Calculated properties

Compound	Space group	Method	Local magnetic moment on Ti [μ_B]	Local magnetic moment on Mn [μ_B]	Local magnetic moment on Ga [μ_B]
Ga2MnTi	P4/mmm, no. 123	r²SCAN	-0.44	3.55	-0.03